Computed values

- KV4O10 (space group Cmcm): r²SCAN+U perceptual lightness L* 47, color coordinate a* -5, CIELAB b* (+ yellow, − blue) -2, C*ab 5
- tetragonal dimolybdenum boride (space group No. 140): r2SCAN meta-GGA calculated band gap 0.00 eV; vs lab value: band gap 0 eV (a metal, no gap)
- MnPo (space group P4/nmm): r²SCAN+rVV10 incompressibility 19 GPa
- tetragonal Ba2YO3F (space group No. 129): DFT-LDA (remark: doubtful: it includes the strain energy of another functional's geometry) ΔEf -3.48 eV atom⁻¹
- orthorhombic LuMnPb2 (space group No. 55): r2SCAN meta-GGA ΔEf -0.22 eV atom⁻¹
- monoclinic KSi2P3 (space group No. 15), antisite silicon on the phosphorus sublattice, 8f (0.13, 0.19, 0.32), growth conditions giving the lowest defect formation energy: r²SCAN with HSE06 band edges energy of formation for net charge +1 with the electron chemical potential at the VBM 0.94 eV, energy of formation for net charge 0 with the electron chemical potential at the VBM 1.26 eV, energy of formation for net charge -1 with the electron chemical potential at the VBM 2.29 eV
- hexagonal LaPtGa (space group No. 187): r2SCAN meta-GGA density of states at the Fermi level 0.59 per eV per atom
- NaCl-type indium monotelluride, without spin polarization: r²SCAN+rVV10 ΔEf -0.39 eV atom⁻¹; vs lab value: InTe (I4/mcm): formation enthalpy -17.2 kcal/mol, or -0.373 eV/atom (298 K)